First-principles data

trigonal Pb3Se2Te [P31m] by PET-OMAD-S (machine-learned potential) => unit cell volume (12 atoms) 445.7 Å³, volume per atom 37.14 Å³
RbNaMg2As2 [P4mm] by PET-OMat-S (machine-learned potential) => unit cell volume 166.3 Å³, number of formula units Z 1, volume per atom 27.71 Å³
trigonal SrZrSO6 [P312] by GGA-PBEsol => unit cell volume (Z = 1) 116.6 Å³
tetragonal Ta5Ni [P4/mmm] by r²SCAN => unit cell volume 101.0 Å³, number of atoms in the cell 6, volume per atom 16.83 Å³
YW4Cu3O12 [Im-3] by r²SCAN => unit cell volume (Z = 2) 434.7 Å³
HgS3 [C2] by r2SCAN+rVV10 => unit cell volume 188.7 Å³, number of formula units Z 2
orthorhombic Ba2MoO5 [Pnma] by r2SCAN+rVV10 => unit cell volume (32 atoms) 480.3 Å³
monoclinic Hg2AlIn7Sb8Te2 [Pm] by PET-OMAD-S (machine-learned potential) => unit cell volume 681.0 Å³, number of formula units Z 1
rhombohedral bismuth sulfide [R-3m] by r2SCAN+rVV10 => unit cell volume (hexagonal axes, Z = 3) 393.0 Å³
orthorhombic Ti2IrNiSi2 [Pmn21] by MACE-MPA-0 (machine-learned potential) => unit cell volume 168.7 Å³, number of atoms in the cell 12
triclinic TaWS4 [P1] by PBE+D3(BJ) => unit cell volume 107.3 Å³, number of atoms in the cell 6
monoclinic ordered Zr0.5Ti1.5CoGe [Pm] by PET-OMat-S (machine-learned potential) => unit cell volume (8 atoms) 125.6 Å³
monoclinic ordered PbS0.6Te0.4 [C2/m] by SevenNet-l3i5 (machine-learned potential) => unit cell volume (20 atoms) 604.2 Å³, volume per atom 30.21 Å³
monoclinic ScBiO3 [Cc] by PBE0 => unit cell volume (Z = 8) 551.7 Å³
orthorhombic BaPdSb2 [Cmcm] by PET-MAD-S 1.6 (machine-learned potential) => unit cell volume (16 atoms) 454.0 Å³, volume per atom 28.37 Å³
orthorhombic lithium tetrachloroaluminate [Cmcm] by r2SCAN+rVV10 => unit cell volume 541.4 Å³, number of formula units Z 4
tetradymite-type Sb2SeTe2 [R-3m] by optPBE-vdW => unit cell volume (hexagonal axes) 488.1 Å³, number of formula units Z 3
orthorhombic CsRb2Mg12As9 [Cmmm] by HSE => unit cell volume 1274 Å³, number of atoms in the cell 48
hexagonal PtSn by OFR2 => unit cell volume (Z = 2) 80.16 Å³, volume per atom 20.04 Å³
EuRhGa [P4/nmm] by HSE => unit cell volume 139.7 Å³, number of atoms in the cell 6
OsSiS [Pmn21] by r²SCAN => unit cell volume 91.86 Å³, number of atoms in the cell 6
Ti4Ru [I4/m] by HSE => unit cell volume 159.7 Å³, number of formula units Z 2
orthorhombic MgCrPBr [Pmm2] by GGA-PBEsol => unit cell volume 97.19 Å³, number of formula units Z 1
monoclinic ordered In0.625Ga0.375As [C2/m] by HSE => unit cell volume (32 atoms) 685.4 Å³
monoclinic Mg2Pd3Au4 [C2/m] by r²SCAN => unit cell volume (18 atoms) 294.3 Å³, volume per atom 16.35 Å³
monoclinic Ca5Si2N6 [C2/m] by r²SCAN => unit cell volume 734.8 Å³, number of atoms in the cell 52, volume per atom 14.13 Å³
Ta5Rh [P4/mmm] by r²SCAN => unit cell volume 103.5 Å³, number of formula units Z 1
trigonal Hf2Hg2B3 [P-3m1] by r2SCAN+rVV10 => unit cell volume 194.7 Å³, number of formula units Z 2, volume per atom 13.91 Å³
orthorhombic IrPdNiSi6 [Imm2] by optB88-vdW => unit cell volume (18 atoms) 277.9 Å³, volume per atom 15.44 Å³
chalcopyrite magnesium silicon arsenide by r²SCAN => unit cell volume (16 atoms) 374.2 Å³, volume per atom 23.39 Å³
LaYMo2N6 [Pm] by MACE-MPA-0+D3(BJ) (machine-learned potential) => unit cell volume 155.7 Å³, number of formula units Z 1
monoclinic HfZrTi2S4Se4 [C2/m] by rVV10 => unit cell volume 546.0 Å³, number of formula units Z 2